Compound & Symmetry & Method & Elastic constant C$_{11}$ [GPa] & Elastic constant C$_{12}$ [GPa] & Elastic constant C$_{13}$ [GPa] & Elastic constant C$_{22}$ [GPa] & Elastic constant C$_{23}$ [GPa] & Elastic constant C$_{33}$ [GPa] \\
\hline
La$_2$Ir$_2$Ga & Immm & r2SCAN & 165 & 75.0 & 101 & 173 & 69.7 & 144 \\